First-principles data

r2SCAN with HSE06 band edges gives a Cu_i center in bytízite (Cu3SbSe3) a (1+/1-) charge transition level above the VBM of 0.95 eV and a (1+/1-) charge transition level below the CBM of 0.37 eV. r2SCAN with HSE06 band edges gives N on S's site in La3MgAlS7 (P63) (site 2b at 1/3 2/3 0.78) (remark: further charges may be stable) a (0/1-) charge transition level above the VBM of 0.41 eV and a (0/1-) charge transition level below the CBM of 2.96 eV.